Ag8OF6 (space group R-3) by DFT-r2SCAN => elastic constant (C15) -1.1 GPa
Nb2Te4V (space group No. 12) by DFT-r2SCAN => elastic constant (C46) 8.1 GPa
C7H7IO2 (space group No. 4) by r2SCAN+rVV10 => elastic constant (C46) 3.0 GPa
SrPdAl11 (space group C2/m) by DFT-r2SCAN => elastic constant (C11) 150 GPa, elastic constant (C12) 52.0 GPa, elastic constant (C13) 58.9 GPa, elastic constant (C22) 148 GPa, elastic constant (C23) 61.8 GPa, elastic constant (C33) 98.0 GPa
AlMn5Ta4 (space group No. 123) by DFT-r2SCAN => elastic constant (C11) 363 GPa, elastic constant (C12) 113 GPa, elastic constant (C13) 120 GPa, elastic constant (C33) 276 GPa, elastic constant (C44) 107 GPa, elastic constant (C66) 101 GPa
BiIn2Mg2 (space group No. 2) by r2SCAN+rVV10 => elastic constant (C11) 68.7 GPa, elastic constant (C12) 39.1 GPa, elastic constant (C13) 36.5 GPa, elastic constant (C22) 55.8 GPa, elastic constant (C23) 46.2 GPa, elastic constant (C33) 46.9 GPa
Zr6CoPd (space group I4/mmm) by DFT-r2SCAN => elastic constant (C11) 163 GPa, elastic constant (C12) 89.1 GPa, elastic constant (C13) 89.3 GPa, elastic constant (C33) 132 GPa, elastic constant (C44) 65.4 GPa, elastic constant (C66) 59.0 GPa
Rh2SbSn (space group No. 11) by DFT-r2SCAN => elastic constant (C44) 65.1 GPa, elastic constant (C55) 92.0 GPa, elastic constant (C66) 98.9 GPa, elastic constant (C15) 3.2 GPa, elastic constant (C25) -2.4 GPa, elastic constant (C35) -1.8 GPa
ErZnIn (space group P63/mmc) by DFT-r2SCAN => elastic constant (C11) 157 GPa, elastic constant (C12) 48.1 GPa, elastic constant (C13) 47.0 GPa, elastic constant (C33) 91.2 GPa, elastic constant (C44) 58.1 GPa
CaIr2Al3 (space group Cmcm) by DFT-r2SCAN => elastic constant (C44) 68.5 GPa, elastic constant (C55) 37.2 GPa, elastic constant (C66) 31.4 GPa
AuBi4Pd2 (space group No. 166) by r2SCAN+rVV10 => elastic constant (C11) 113 GPa, elastic constant (C12) 86.5 GPa, elastic constant (C13) 74.5 GPa, elastic constant (C33) 113 GPa, elastic constant (C44) 27.5 GPa, elastic constant (C14) -7.8 GPa
C10H12N4O5S (space group No. 1) by r2SCAN+rVV10 => elastic constant (C24) 3.8 GPa, elastic constant (C25) -1.2 GPa, elastic constant (C26) -6.6 GPa, elastic constant (C34) 4.0 GPa, elastic constant (C35) 4.0 GPa, elastic constant (C36) 3.4 GPa
Ge3HfPd3Sc2 (space group No. 38) by DFT-r2SCAN => elastic constant (C11) 189 GPa, elastic constant (C12) 126 GPa, elastic constant (C13) 119 GPa, elastic constant (C22) 200 GPa, elastic constant (C23) 93.9 GPa, elastic constant (C33) 208 GPa
MoRu3 (space group No. 59) by DFT-r2SCAN => elastic constant (C11) 604 GPa, elastic constant (C12) 198 GPa, elastic constant (C13) 197 GPa, elastic constant (C22) 542 GPa, elastic constant (C23) 203 GPa, elastic constant (C33) 541 GPa
GaLa3MnS7 (space group No. 173) by r2SCAN and HSE06 => elastic constant (C11) 109 GPa, elastic constant (C12) 37.2 GPa, elastic constant (C13) 47.2 GPa, elastic constant (C33) 68.1 GPa, elastic constant (C44) 36.0 GPa
Al7Pt4Sc3 (space group No. 12) by DFT-r2SCAN => elastic constant (C11) 196 GPa, elastic constant (C12) 103 GPa, elastic constant (C13) 82.6 GPa, elastic constant (C22) 216 GPa, elastic constant (C23) 112 GPa, elastic constant (C33) 182 GPa
Ag2BiO3 (space group No. 34) by DFT-r2SCAN => elastic constant (C11) 138 GPa, elastic constant (C12) 106 GPa, elastic constant (C13) 86.4 GPa, elastic constant (C22) 180 GPa, elastic constant (C23) 98.7 GPa, elastic constant (C33) 116 GPa
C28H18N4O8Zn2 (space group No. 2) by r2SCAN+rVV10 => elastic constant (C11) 56.4 GPa, elastic constant (C12) 21.4 GPa, elastic constant (C13) 31.1 GPa, elastic constant (C22) 24.8 GPa, elastic constant (C23) 18.6 GPa, elastic constant (C33) 26.3 GPa
Ge4Hf2Mn3 (space group No. 69) by DFT-r2SCAN => elastic constant (C44) 85.7 GPa, elastic constant (C55) 83.9 GPa, elastic constant (C66) 104 GPa
C3La2MoW (space group No. 8) by DFT-r2SCAN => elastic constant (C46) -7.1 GPa
NbP12Ru2 (space group No. 15) by DFT-r2SCAN => elastic constant (C11) 265 GPa, elastic constant (C12) 73.2 GPa, elastic constant (C13) 86.3 GPa, elastic constant (C22) 329 GPa, elastic constant (C23) 50.3 GPa, elastic constant (C33) 295 GPa
Li2BaP4 (space group Fddd) by DFT-r2SCAN => elastic constant (C11) 86.2 GPa, elastic constant (C12) 35.0 GPa, elastic constant (C13) 45.4 GPa, elastic constant (C22) 51.1 GPa, elastic constant (C23) 32.1 GPa, elastic constant (C33) 63.8 GPa
Ba2Bi2O2S3 (space group No. 12) by r2SCAN+rVV10 => elastic constant (C46) 6.8 GPa
BaSr2RhO5 (space group Immm) by DFT-r2SCAN => elastic constant (C11) 268 GPa, elastic constant (C12) 53.8 GPa, elastic constant (C13) 68.1 GPa, elastic constant (C22) 203 GPa, elastic constant (C23) 65.6 GPa, elastic constant (C33) 224 GPa